Q: What does r2SCAN meta-GGA give for Ti2FeRu2Rh3B2 [Pbam]?
A: The EFG Vzz (Ru) is 2.07 ×10²¹ V/m², the asymmetry parameter of the electric field gradient at Ru is 0.58, the abs(CQ) for Ru is 23.1 MHz, the highest nuclear quadrupole resonance frequency of ruthenium is 6.55 MHz, the EFG Vzz (B) is 0.37 ×10²¹ V/m² and the asymmetry parameter of the electric field gradient at B is 0.40.

Task: estimate the r2SCAN+SOC result for holes in Cd2TeSe [I-42d] (remark: The undoped crystal's own electrons and holes change the coefficient by 10 μV/K or more up to 10¹⁸ per cm³ at 900 K, and the second set's often at heavier doping and lower temperature too. Those values hang on the gap, and on giving electrons and holes the same relaxation time. r2SCAN usually makes a gap too narrow. HSE06 gives these bands a gap of 1.27 eV).
Answer: Seebeck coefficient (1e+18 cm⁻³ doping, 300 K) 479 uV/K, Seebeck coefficient (1e+19 cm⁻³ doping, 300 K) 289 uV/K, Seebeck coefficient (1e+20 cm⁻³ doping, 300 K) 128 uV/K and Seebeck coefficient (1e+21 cm⁻³ doping, 300 K) 39 uV/K